## NaNpVCl6 (space group P-31c)
r2SCAN+U results
magnitude of e²qQ/h at the V site: 0.574 MHz
maximum vanadium nuclear quadrupole resonance (NQR) frequency: 0.123 MHz
electric field gradient (EFG) Vzz at chlorine nuclei: -6.12 ×10²¹ V/m²
Cl-site field-gradient asymmetry parameter: 0.72
magnitude of e²qQ/h at the Cl site: 12.1 MHz
maximum chlorine nuclear quadrupole resonance (NQR) frequency: 6.54 MHz